{"compound": "CsTlBr2", "space_group": "R-3m", "method": "r2SCAN+rVV10", "principal EFG component Vzz at the Cs site [×10²¹ V/m²]": -3.38, "EFG asymmetry (Cs)": 0.00, "unsigned quadrupole coupling constant (QCC) of Cs [MHz]": 0.280, "Cs NQR frequency ν_NQR (highest line) [MHz]": 0.060, "principal EFG component Vzz at the Tl site [×10²¹ V/m²]": 2.65, "EFG asymmetry (Tl)": 0.00}
{"compound": "MnCdTeO6", "space_group": "#163", "method": "r2SCAN+U", "principal EFG component Vzz at the Te site [×10²¹ V/m²]": 4.31, "EFG asymmetry (Te)": 0.00, "principal EFG component Vzz at the O site [×10²¹ V/m²]": -10.6, "EFG asymmetry (O)": 0.65, "unsigned quadrupole coupling constant (QCC) of O [MHz]": 6.55, "O NQR frequency ν_NQR (highest line) [MHz]": 1.84}
{"compound": "orthorhombic perovskite terbium orthoferrite", "method": "r2SCAN+U", "principal EFG component Vzz at the Fe site [×10²¹ V/m²]": 1.50, "EFG asymmetry (Fe)": 0.60}
{"compound": "RuCa2P4", "space_group": "#61", "method": "r2SCAN", "principal EFG component Vzz at the Ca site [×10²¹ V/m²]": 1.68, "EFG asymmetry (Ca)": 0.60, "unsigned quadrupole coupling constant (QCC) of Ca [MHz]": 1.66, "Ca NQR frequency ν_NQR (highest line) [MHz]": 0.342, "principal EFG component Vzz at the Ru site [×10²¹ V/m²]": 12.0, "EFG asymmetry (Ru)": 0.14}
{"compound": "RaOHCl", "space_group": "#62", "method": "r2SCAN", "principal EFG component Vzz at the H site [×10²¹ V/m²]": 4.28, "EFG asymmetry (H)": 0.02, "unsigned quadrupole coupling constant (QCC) of H [MHz]": 0.296, "H NQR frequency ν_NQR (highest line) [MHz]": 0.223, "principal EFG component Vzz at the Cl site [×10²¹ V/m²]": -1.09, "EFG asymmetry (Cl)": 0.34}
{"compound": "ordered Zr0.5Ti0.5Ga3", "space_group": "#123", "method": "r2SCAN", "principal EFG component Vzz at the Zr site [×10²¹ V/m²]": 0.93, "EFG asymmetry (Zr)": 0.00, "unsigned quadrupole coupling constant (QCC) of Zr [MHz]": 3.96, "Zr NQR frequency ν_NQR (highest line) [MHz]": 1.19, "principal EFG component Vzz at the Ti site [×10²¹ V/m²]": -0.44, "EFG asymmetry (Ti)": 0.00}
{"compound": "PbAlO4B", "space_group": "#62", "method": "r2SCAN", "principal EFG component Vzz at the B site [×10²¹ V/m²]": 2.57, "EFG asymmetry (B)": 0.10, "unsigned quadrupole coupling constant (QCC) of B [MHz]": 2.53, "B NQR frequency ν_NQR (highest line) [MHz]": 1.26}
{"compound": "Ca2CN2F2", "space_group": "#164", "method": "r2SCAN", "principal EFG component Vzz at the Ca site [×10²¹ V/m²]": 1.61, "EFG asymmetry (Ca)": 0.00, "unsigned quadrupole coupling constant (QCC) of Ca [MHz]": 1.59, "Ca NQR frequency ν_NQR (highest line) [MHz]": 0.341, "principal EFG component Vzz at the C site [×10²¹ V/m²]": -4.26, "EFG asymmetry (C)": 0.00}
{"compound": "AlFe3Zr2", "space_group": "#166", "method": "r2SCAN", "principal EFG component Vzz at the Zr site [×10²¹ V/m²]": -0.93, "EFG asymmetry (Zr)": 0.00, "unsigned quadrupole coupling constant (QCC) of Zr [MHz]": 3.94, "Zr NQR frequency ν_NQR (highest line) [MHz]": 1.18, "principal EFG component Vzz at the Fe site [×10²¹ V/m²]": -5.08, "EFG asymmetry (Fe)": 0.05}
{"compound": "Y2PdCu4Ga3", "space_group": "P-4m2", "method": "r2SCAN", "principal EFG component Vzz at the Y site [×10²¹ V/m²]": 2.32, "EFG asymmetry (Y)": 0.01, "principal EFG component Vzz at the Pd site [×10²¹ V/m²]": -1.12, "EFG asymmetry (Pd)": 0.00, "unsigned quadrupole coupling constant (QCC) of Pd [MHz]": 17.9, "Pd NQR frequency ν_NQR (highest line) [MHz]": 5.36}
{"compound": "VP2O7", "space_group": "P21/c", "method": "r2SCAN+U", "principal EFG component Vzz at the V site [×10²¹ V/m²]": 8.44, "EFG asymmetry (V)": 0.44, "unsigned quadrupole coupling constant (QCC) of V [MHz]": 10.6, "V NQR frequency ν_NQR (highest line) [MHz]": 2.23}
{"compound": "ZnIr3La2P4", "space_group": "#115", "method": "r2SCAN", "principal EFG component Vzz at the La site [×10²¹ V/m²]": 3.15, "EFG asymmetry (La)": 0.25, "unsigned quadrupole coupling constant (QCC) of La [MHz]": 15.7, "La NQR frequency ν_NQR (highest line) [MHz]": 3.34, "principal EFG component Vzz at the Zn site [×10²¹ V/m²]": -1.14, "EFG asymmetry (Zn)": 0.00}
{"compound": "NaAg2Be2F7", "space_group": "R32", "method": "r2SCAN", "principal EFG component Vzz at the Na site [×10²¹ V/m²]": -0.84, "EFG asymmetry (Na)": 0.00, "unsigned quadrupole coupling constant (QCC) of Na [MHz]": 2.12, "Na NQR frequency ν_NQR (highest line) [MHz]": 1.06, "principal EFG component Vzz at the Ag site [×10²¹ V/m²]": -5.62, "EFG asymmetry (Ag)": 0.00}
{"compound": "AgPu2S4", "space_group": "Fd-3m", "method": "r2SCAN+rVV10", "principal EFG component Vzz at the Ag site [×10²¹ V/m²]": 0.01, "principal EFG component Vzz at the S site [×10²¹ V/m²]": 4.13, "EFG asymmetry (S)": 0.07, "unsigned quadrupole coupling constant (QCC) of S [MHz]": 6.94, "S NQR frequency ν_NQR (highest line) [MHz]": 3.47}
{"compound": "ZnAg2La5", "space_group": "#140", "method": "r2SCAN", "principal EFG component Vzz at the Ag site [×10²¹ V/m²]": -4.78, "EFG asymmetry (Ag)": 0.18, "principal EFG component Vzz at the Zn site [×10²¹ V/m²]": 4.33, "EFG asymmetry (Zn)": 0.00, "unsigned quadrupole coupling constant (QCC) of Zn [MHz]": 12.8, "Zn NQR frequency ν_NQR (highest line) [MHz]": 3.83}
{"compound": "CdSrAsF", "space_group": "#129", "method": "r2SCAN", "principal EFG component Vzz at the Sr site [×10²¹ V/m²]": 3.70, "EFG asymmetry (Sr)": 0.00, "unsigned quadrupole coupling constant (QCC) of Sr [MHz]": 27.3, "Sr NQR frequency ν_NQR (highest line) [MHz]": 4.55, "principal EFG component Vzz at the Cd site [×10²¹ V/m²]": -2.26, "EFG asymmetry (Cd)": 0.00}
{"compound": "CrVC", "space_group": "#156", "method": "r2SCAN", "principal EFG component Vzz at the V site [×10²¹ V/m²]": -0.70, "EFG asymmetry (V)": 0.31, "unsigned quadrupole coupling constant (QCC) of V [MHz]": 0.876, "V NQR frequency ν_NQR (highest line) [MHz]": 0.186, "principal EFG component Vzz at the Cr site [×10²¹ V/m²]": -2.42, "EFG asymmetry (Cr)": 0.07}
{"compound": "VPuRbF6", "space_group": "#74", "method": "r2SCAN+U", "principal EFG component Vzz at the Rb site [×10²¹ V/m²]": -4.57, "EFG asymmetry (Rb)": 0.23, "unsigned quadrupole coupling constant (QCC) of Rb [MHz]": 14.8, "Rb NQR frequency ν_NQR (highest line) [MHz]": 7.44, "principal EFG component Vzz at the V site [×10²¹ V/m²]": 3.77, "EFG asymmetry (V)": 0.01}
{"compound": "C6H6BNO4", "space_group": "#14", "method": "r2SCAN+rVV10", "principal EFG component Vzz at the B site [×10²¹ V/m²]": 3.00, "EFG asymmetry (B)": 0.36, "unsigned quadrupole coupling constant (QCC) of B [MHz]": 2.95, "B NQR frequency ν_NQR (highest line) [MHz]": 1.51, "principal EFG component Vzz at the N site [×10²¹ V/m²]": -2.81, "EFG asymmetry (N)": 0.15}
{"compound": "Li3MnVP2O8F2", "space_group": "#2", "method": "r2SCAN+U", "principal EFG component Vzz at the Mn site [×10²¹ V/m²]": 3.89, "EFG asymmetry (Mn)": 0.55, "unsigned quadrupole coupling constant (QCC) of Mn [MHz]": 31.0, "Mn NQR frequency ν_NQR (highest line) [MHz]": 8.83, "principal EFG component Vzz at the V site [×10²¹ V/m²]": 6.55, "EFG asymmetry (V)": 1}
{"compound": "ZnPdLaGe2", "space_group": "#119", "method": "r2SCAN", "principal EFG component Vzz at the Ge site [×10²¹ V/m²]": 7.21, "EFG asymmetry (Ge)": 0.41, "unsigned quadrupole coupling constant (QCC) of Ge [MHz]": 34.2, "Ge NQR frequency ν_NQR (highest line) [MHz]": 5.62}
{"compound": "CoNi2Pt3", "space_group": "Cmmm", "method": "r2SCAN", "principal EFG component Vzz at the Co site [×10²¹ V/m²]": -4.91, "unsigned quadrupole coupling constant (QCC) of Co [MHz]": 49.9, "Co NQR frequency ν_NQR (highest line) [MHz]": 10.7}
{"compound": "AlIr5Ta4", "space_group": "#47", "method": "r2SCAN", "principal EFG component Vzz at the Al site [×10²¹ V/m²]": 1.45, "EFG asymmetry (Al)": 0.77, "unsigned quadrupole coupling constant (QCC) of Al [MHz]": 5.14, "Al NQR frequency ν_NQR (highest line) [MHz]": 1.41}
{"compound": "MoPa2CaO8", "space_group": "#65", "method": "r2SCAN", "principal EFG component Vzz at the Ca site [×10²¹ V/m²]": 4.90, "EFG asymmetry (Ca)": 0.65, "unsigned quadrupole coupling constant (QCC) of Ca [MHz]": 4.83, "Ca NQR frequency ν_NQR (highest line) [MHz]": 0.990, "principal EFG component Vzz at the Mo site [×10²¹ V/m²]": 7.32, "EFG asymmetry (Mo)": 0.67}
{"compound": "Tl5Se2Br", "space_group": "#140", "method": "r2SCAN+rVV10", "principal EFG component Vzz at the Se site [×10²¹ V/m²]": 3.59, "EFG asymmetry (Se)": 0.23, "principal EFG component Vzz at the Br site [×10²¹ V/m²]": 3.83, "EFG asymmetry (Br)": 0.00, "unsigned quadrupole coupling constant (QCC) of Br [MHz]": 28.6, "Br NQR frequency ν_NQR (highest line) [MHz]": 14.3}
{"compound": "VScRbBr6", "space_group": "#163", "method": "r2SCAN+U+rVV10", "principal EFG component Vzz at the Rb site [×10²¹ V/m²]": -2.97, "EFG asymmetry (Rb)": 0.00, "unsigned quadrupole coupling constant (QCC) of Rb [MHz]": 9.58, "Rb NQR frequency ν_NQR (highest line) [MHz]": 4.79, "principal EFG component Vzz at the Sc site [×10²¹ V/m²]": -0.027, "EFG asymmetry (Sc)": 0.00}
{"compound": "RhAc2Si3", "space_group": "#69", "method": "r2SCAN", "principal EFG component Vzz at the Rh site [×10²¹ V/m²]": 17.0, "EFG asymmetry (Rh)": 0.07}
{"compound": "Cs2LiAlP2", "space_group": "Ibam", "method": "r2SCAN+rVV10", "principal EFG component Vzz at the Cs site [×10²¹ V/m²]": -2.11, "EFG asymmetry (Cs)": 0.32, "unsigned quadrupole coupling constant (QCC) of Cs [MHz]": 0.175, "Cs NQR frequency ν_NQR (highest line) [MHz]": 0.037, "principal EFG component Vzz at the Li site [×10²¹ V/m²]": 0.143, "EFG asymmetry (Li)": 0.02}
{"compound": "CaGaAs", "space_group": "Pnma", "method": "r2SCAN", "principal EFG component Vzz at the Ca site [×10²¹ V/m²]": 1.75, "EFG asymmetry (Ca)": 0.20, "unsigned quadrupole coupling constant (QCC) of Ca [MHz]": 1.73, "Ca NQR frequency ν_NQR (highest line) [MHz]": 0.369, "principal EFG component Vzz at the Ga site [×10²¹ V/m²]": 7.45, "EFG asymmetry (Ga)": 0.79}
{"compound": "Sn3SbTe2", "space_group": "#107", "method": "r2SCAN+rVV10", "principal EFG component Vzz at the Sb site [×10²¹ V/m²]": -10.8, "EFG asymmetry (Sb)": 0.00, "unsigned quadrupole coupling constant (QCC) of Sb [MHz]": 142, "Sb NQR frequency ν_NQR (highest line) [MHz]": 42.5}
{"compound": "AgSrBa", "space_group": "#61", "method": "r2SCAN", "principal EFG component Vzz at the Ba site [×10²¹ V/m²]": 4.11, "EFG asymmetry (Ba)": 0.86, "unsigned quadrupole coupling constant (QCC) of Ba [MHz]": 23.5, "Ba NQR frequency ν_NQR (highest line) [MHz]": 13.1, "principal EFG component Vzz at the Sr site [×10²¹ V/m²]": 2.23, "EFG asymmetry (Sr)": 0.51}
{"compound": "gadolinium ditelluride", "space_group": "#129", "method": "r2SCAN+rVV10", "principal EFG component Vzz at the Gd site [×10²¹ V/m²]": -4.84, "EFG asymmetry (Gd)": 0.01, "unsigned quadrupole coupling constant (QCC) of Gd [MHz]": 149, "Gd NQR frequency ν_NQR (highest line) [MHz]": 74.3}